Calculated properties

| Formula | Symmetry | System | Functional | Remark | Result | expt. |
|---|---|---|---|---|---|---|
| Ca2 La1 Ni1 | Cmcm, No. 63 | - | r²SCAN | - | lanthanum 5d occupation number per atom 2.8; La 5d-band center vs. E$_{F}$ (occupied states) -1.39 eV; lanthanum 4f occupation number per atom 0.2; La 4f-band center vs. E$_{F}$ (occupied states) -1.67 eV; nickel 3d occupation number per atom 9.0; Ni 3d-band center vs. E$_{F}$ (occupied states) -1.97 eV | - |
| As1 La1 O2 Ti1 | Cmcm, No. 63 | - | r²SCAN | metallic, and in good metals electrons carry most of the heat | B/G 1.82; compressional wave velocity 6.11 km/s; transverse acoustic velocity 3.44 km/s; mean acoustic wave velocity 3.83 km/s; θ$_{D}$ 453 K; κ$_{min}$ 1.1 W m⁻¹ K⁻¹ | - |
| Co1 Cr1 Si1 | P6$_{3}$/mmc, No. 194 | - | GGA-PBEsol | - | magnetic moment 0.60 μB per atom | - |
| B1 Cu1 Se2 | Pna2$_{1}$, No. 33 | B vacancy (VB) | r2SCAN with HSE06 band edges | - | E(0/-) - E$_{VBM}$ 0.16 eV; E$_{CBM}$ - E(0/-) 2.45 eV; E(-/2-) - E$_{VBM}$ 0.52 eV; E$_{CBM}$ - E(-/2-) 2.08 eV; E(2-/3-) - E$_{VBM}$ 0.96 eV; E$_{CBM}$ - E(2-/3-) 1.65 eV | - |
| Na3Ag3Sb2 | R-3m | - | r2SCAN+rVV10 | - | calculated band-gap energy 0.50 eV | - |
| Hf2CoAl3 | P63/mmc | - | r2SCAN + spin-orbit coupling | - | spin part of the magnetisation 0.20 T | - |
| mooihoekite (Cu$_{9}$Fe$_{9}$S$_{16}$) | - | - | r²SCAN | - | ρ 4.44 g/cm^3; E$_{hull}$ (compound itself excluded from the hull) 32 meV atom⁻¹; cohesive energy 4.14 eV atom⁻¹; electronic density of states at the Fermi level N(E$_{F}$) 0.27 per eV per atom | density = 4.36 g/cm³ (mooihoekite, tetragonal) |
| Ag9 Ca2 La1 | R$\bar{3}$m, No. 166 | - | r²SCAN | - | bulk resistivity times mean free path along the axis where the product is largest 19.6 ×10⁻¹⁶ Ω m² | - |
| O3 Ru1 Ti1 | P2$_{1}$/m, No. 11 | substitutional Cd impurity at the Ti site (CdTi), sublattice concentration 1/8 | HSE06 | doubtful: the run may have ended in a false, metastable or unconverged electronic or spin state | calculated largest gap near E$_{F}$ 1.235 eV; calculated electronic gap between occupied and empty levels 0.458 eV; total spin magnetic moment of the cell 0.000 μ_B; maximum atom-resolved spin moment 0.810 μ_B | - |
| SnGe5SeTe5 | Cm | -1.5% uniaxial strain along [001] | r²SCAN | - | hole conductivity effective mass (directional harmonic mean) 0.187 mₑ; energy relative to the unstrained structure 1.135 meV atom⁻¹; uniaxial tensile stress (negative in compression) -0.843 GPa | - |
| Au8 In2 Sn1 | Immm, No. 71 | 119Sn Mössbauer spectrum | r²SCAN | - | Sn Mössbauer isomer shift with respect to CaSnO$_{3}$ or SnO$_{2}$ 2.10 mm/s; tin quadrupole splitting Δ -0.46 mm/s; EFG tensor eigenvalue V$_{zz}$ for Sn 5.51 ×10²¹ V/m²; (V$_{xx}$ − V$_{yy}$)/V$_{zz}$ at the Sn site 0.29 | - |
| O2 Te1 V1 | C2/m, No. 12 | - | r2SCAN+U+rVV10 | - | rigidity modulus 26.3 GPa; elastic modulus (E) 69.0 GPa; Poisson ratio 0.31; ρ 5.45 g/cm^3; hydrostatic bulk modulus 33.5 GPa; elastic anisotropy (universal index) 43 | - |
| At4 Cu1 Li3 | I$\bar{4}$2m, No. 121 | - | HSE06 | - | calculated band-gap energy 3.20 eV | - |
| Br6 Ca1 Sn2 | C2/m, No. 12 | - | r2SCAN+rVV10 | - | elastic constant C$_{44}$ 10.3 GPa; elastic constant C$_{55}$ 9.3 GPa; elastic constant C$_{66}$ 15.5 GPa; elastic constant C$_{15}$ 1.8 GPa; elastic constant C$_{25}$ 2.9 GPa; elastic constant C$_{35}$ 4.8 GPa | - |
| C40 TiSi2 | P6222 | at 600 K | r²SCAN | - | median free path of the heat carriers 19 nm; median phonon group velocity (heat-carrying modes) 4.3 km/s; κ-weighted median phonon relaxation time 4.2 ps | - |
| Ca2Fe2Si5O14(OH) | P-1 | - | r2SCAN+U | - | ⟨q$_{Bader}$⟩(Ca) 1.64 e; ⟨q$_{Bader}$⟩(Fe) 1.77 e; ⟨q$_{Bader}$⟩(H) 0.66 e; ⟨q$_{Bader}$⟩(Si) 3.33 e; ⟨q$_{Bader}$⟩(O) -1.61 e | - |
| Sb1 Te1 Th1 | P4/nmm, No. 129 | - | r2SCAN+rVV10 | - | rigidity modulus 35.9 GPa; elastic modulus (E) 93.1 GPa; Poisson ratio 0.30; ρ 8.94 g/cm^3; hydrostatic bulk modulus 76.0 GPa; elastic anisotropy (universal index) 0.45 | - |
| chalcopyrite-type LiPN$_{2}$ | - | - | full matrix elements in PBEsol, on HSE06's bands | - | hole mobility calculated with full matrix elements 52 cm²/Vs | - |
| siliceous ferrierite (SiO$_{2}$) | Immm, No. 71 | (001)-oriented surface | r²SCAN | may be polar | surface energy γ 1.16 J/m2 | SiO2 (phase not stated): mean surface energy = 0.3 J/m² |
| Ca1 O4 Sc2 | Fd$\bar{3}$m, No. 227 | for T = 300 K | r²SCAN | - | median free path of the heat carriers 62 nm; median phonon group velocity (heat-carrying modes) 4.1 km/s; κ-weighted median phonon relaxation time 12 ps | - |
| Ge1 P4 Si1 Zn2 | I$\bar{4}$, No. 82 | - | G₀W₀@r2SCAN, with spin-orbit coupling where it matters, at 300 K | - | DOS mass of electrons m$_{de}$ from G0W0 quasiparticle bands 0.97 mₑ | - |
| Fm-3m Rb2O(100) on F-43m GaSb(110) | - | - | r2SCAN+rVV10 with HSE06 band edges | - | valence band offset (Rb$_{2}$O relative to GaSb) -0.10 eV; conduction band offset (Rb$_{2}$O relative to GaSb) 2.04 eV | - |
| Cl2 Fe5 O18 Te6 | P1, No. 1 | - | r2SCAN+U+rVV10 | - | energy above hull (E$_{hull}$) 6 meV atom⁻¹; ρ 5.39 g/cm^3; ΔE$_{f}$ with SOC -1.335 eV atom⁻¹ | - |
| Cu2 Hf1 Te3 | C2/m, No. 12 | - | r²SCAN | - | √⟨u_a²⟩ of Cu at 298 K 0.120 angstrom; √⟨u_b²⟩ of Cu at 298 K 0.121 angstrom; Cu c-axis RMS displacement at 298 K 0.112 angstrom; √⟨u_a²⟩ of Hf at 298 K 0.089 angstrom; √⟨u_b²⟩ of Hf at 298 K 0.091 angstrom; Hf c-axis RMS displacement at 298 K 0.090 angstrom | - |